monoclinic Ca2Ru2Si2B (C2/m, no. 12) / r2SCAN / per-atom electron population of the occupied Ru(4d) states: 7.6 / mean energy of the filled ruthenium 4d states measured from the Fermi level: -2.73 eV / per-atom electron population of the occupied Si(3p) states: 3.1 / mean energy of the filled silicon 3p states measured from the Fermi level: -2.92 eV / per-atom electron population of the occupied B(2p) states: 2.4 / mean energy of the filled boron 2p states measured from the Fermi level: -2.83 eV
benitoite-type KMgP3O9, free carriers (electrons) / r²SCAN + spin-orbit coupling / Seebeck coefficient (1e+18 cm⁻³ doping, 900 K): -555 μV/K / Seebeck coefficient (1e+19 cm⁻³ doping, 900 K): -358 μV/K / Seebeck coefficient (1e+20 cm⁻³ doping, 900 K): -174 μV/K
Pd3Zn (Pm-3m) / r2SCAN / imaginary part of the interband dielectric function at 3 eV: 9.7 / imaginary part of the interband dielectric function at 5 eV: 5.3
KYTe2 (R-3m) / r²SCAN+rVV10 / vibrational contribution to the free energy at 50 K: 19 meV/atom / vibrational contribution to the free energy at 100 K: 12 meV/atom / vibrational contribution to the free energy at 200 K: -15 meV/atom / vibrational contribution to the free energy at 298 K: -55 meV/atom / vibrational contribution to the free energy at 600 K: -220 meV/atom / vibrational contribution to the free energy at 1000 K: -499 meV/atom
NiSb2(010) [Pnnm] deposited on BaWO4(001) [I41/a], coincidence cell 4 / r²SCAN+rVV10 / shortest interatomic distance across the interface: 2.70 Å / interface dipole potential: 0.324 eV
tetragonal Sr3Ru4O12 (strontium ruthenium oxide) (I4/mmm, no. 139) / HSE06 / calculated band gap in one spin channel: 1.73 eV
tetragonal Fe-Pd-Pt compound Fe4PdPt15 (P4/mmm, no. 123) / r2SCAN / absolute local spin moment on Fe including SOC: 3.57 μ_B
Na6IrO6(O2) (P-1) / r2SCAN / shortest O–O distance: 1.33 Å / first-neighbor distance r(Ir–O): 1.90 Å / first-neighbor distance r(Na–O): 2.24 Å
tetragonal W-Au-Ni compound WAuNi2 (I-4m2, no. 119) / r²SCAN+rVV10 / ΔEf: 0.2 eV/atom
SrTe2O6 (R3) / PBEsol / harmonic mean of the directional hole effective masses: 7.515 m₀
BaSm2PtO5 (P4/mbm), interstitial O / r²SCAN with HSE06 band edges (remark: further charges may be stable) / ZPL of the conduction-band-to-defect transition (initial charge state 0): 2.40 eV / Franck-Condon shift dFC for capture of an electron by a center of charge 0: 0.86 eV / average phonon energy ⟨ħω⟩ for electron trapping at a defect of charge 0: 64 meV / lower bound to the Huang-Rhys S factor for electron capture at a centre in charge state 0: 13.3 / classical nonradiative multiphonon (NMP) barrier for electron capture in charge state 0: 0.69 eV / peak emission energy Eem for electron capture at charge 0 (if radiative): 1.54 eV
RbSrZnCl5 (C2/c) / r²SCAN+rVV10 / unsigned quadrupole coupling constant (QCC) of Sr: 52.2 MHz / max. NQR freq. (Sr): 8.67 MHz / electric field gradient Vzz at Zn: 1.20 ×10²¹ V/m² / asymmetry parameter η of the Zn EFG tensor: 0.88 / unsigned quadrupole coupling constant (QCC) of Zn: 3.53 MHz / max. NQR freq. (Zn): 0.950 MHz
orthorhombic YBi2IrO8 (yttrium bismuth iridium oxide) (Cmmm, no. 65) / r2SCAN / first-neighbor distance r(Ir–O): 1.90 Å / first-neighbor distance r(Bi–O): 2.17 Å / first-neighbor distance r(Y–O): 2.24 Å
monoclinic GdTaS4 (gadolinium tantalum sulfide) (C2/c, no. 15) / SevenNet-0 (machine-learned potential) / bulk modulus: 56 GPa
MnCN2 (R-3m) / r2SCAN / largest local spin moment inside an integration sphere: 4.19 μ_B
chalcopyrite CuGaSe2 / DD-r²SCANH with spin-orbit coupling / smallest vertical gap relative to the band gap Eg, both from DD-r2SCANH: 0.00 eV
BN(0001) [P63/mmc]/BiNbO4(110) [Pnna] / r²SCAN+rVV10 with HSE06 band edges / valence band step from BiNbO4 to BN: 0.94 eV / conduction band step from BiNbO4 to BN: 2.32 eV
tetragonal ordered ZnS0.5Se0.5 (I-42d, no. 122) / HSE06 / calculated band gap: 2.9 eV
rhombohedral YBiTe3 (yttrium bismuth telluride) (R3m, no. 160), (01-18) face / r²SCAN+D4 / surface energy γ: 0.4 J m⁻²
tetragonal Mg3SnSe4 (magnesium tin selenide) (P4/mmm, no. 123) / TASK / calculated band gap: 0.4 eV
RePO3Cl6 (P21/c) / r²SCAN+rVV10 / calculated Eg^dir: 2.10 eV / calculated band-gap energy (incl. SOC): 2.04 eV
triclinic Y3CuO6 (yttrium copper oxide) (P-1, no. 2), Cu vacancy / r²SCAN with HSE06 band edges / (+3/+2) defect level above the top of the valence band: 0.69 eV / (+3/+2) defect level below the bottom of the conduction band: 1.57 eV / (+2/+1) defect level above the top of the valence band: 0.89 eV / (+2/+1) defect level below the bottom of the conduction band: 1.37 eV
Zr3Ag4Zn2 (Cccm), temperature: 300 / PET-OMAD, anharmonic (SCPH), on a structure that the potential relaxed and DFT didn't / lowest static phonon frequency in the supercell at room temperature (SCPH, machine-learned potential): 28 cm^-1 / static-limit frequency of the lowest-lying mode that doubles the unit cell, from SCPH at room temperature with a machine-learned force field: 44 cm^-1 / anharmonicity score σ^A with quantum zero-point fluctuations at room temperature from SCPH using an MLIP: 0.20 / MLIP-based SCPH lattice vibrational free energy at room temperature: -37.2 meV/atom / onset temperature of phonon stability (SCPH, ML potential): 0.0 K / σ^A (300 K, SCPH, MLIP, no zero-point motion): 0.20
NbAs(001) [I41md] deposited on ZrB12(100) [Fm-3m] / r²SCAN+rVV10 / shortest interatomic distance across the interface: 2.11 Å